Calculated properties

Formula  Symmetry  Method  Mobility of electrons at 900 K by AMSET [cm²/(V s)]  Peak power factor with electrons at 900 K by AMSET [μW/(cm K²)]  Seebeck coefficient with 10¹⁹ electrons per cm³ at 900 K by AMSET [μV/K]  Peak figure of merit with electrons at 900 K for an assumed lattice  Mobility of electrons at 900 K by AMSET along the second-best axis [cm²/(V s)]  Rate at which polar phonons scatter electrons in the pure crystal at 900 K [per ps]
BaCuScS3  Cmcm  AMSET without the carriers' screening of phonons (r2SCAN's bands fitted to HSE06's, with spin-orbit coupling)  6  4.7  -393  0.32  4  414.5
WO3  Pbcm  AMSET without the carriers' screening of phonons (r2SCAN's bands fitted to HSE06's, with spin-orbit coupling)  11  8.0  -397  0.50  12  315.3